Q: What does HSE06 give for a F dopant on an O site in rhombohedral Sr$_6$YAl(BO$_3$)$_6$ (R$\bar{3}$, No. 148) (site 18f at 0.01 0.26 0.2) (remark: further charges may be stable)?
A: The (+1/−1) charge transition level above the VBM is 5.23 eV and the (+1/−1) charge transition level below the CBM is 1.59 eV.

Q: What does r²SCAN+rVV10 give for monoclinic C$_6$H$_{10}$CdN$_4$O$_8$S$_2$ (P2$_1$/c, No. 14)?
A: The electric field gradient V$_{zz}$ at Cd is -10.2 ×10²¹ V/m², the quadrupole asymmetry parameter for cadmium is 0.44, the electric field gradient V$_{zz}$ at S is -1.04 ×10²¹ V/m², the quadrupole asymmetry parameter for sulfur is 0.87, the size of the S NMR quadrupolar coupling C$_Q$ is 1.75 MHz and the highest nuclear quadrupole resonance frequency of sulfur is 0.980 MHz.